Simulation summary

compound  symmetry  functional  remark  total spin moment [μB per formula unit]
CsSiBO4  Pnma  r2SCAN0  -  0.00
CrWCl4F2  P-1  HISS  another spin order may be lower  2.0
RbPd2Bi2  I4/mmm  r2SCAN+rVV10  -  0.00
CoHPO3·H2O  Pc  r2SCAN+U+rVV10  -  0.00
ScUTe3  Cmcm  PBE  -  0.00
rock-salt cobalt(II) oxide  Fm-3m  BEEF-vdW  in its own antiferromagnetic order  0.00
Ti2VCo3Si3  Amm2  PBE  another spin order may be lower  1.20
KCr6Te8  P-3  r2SCAN  -  21.0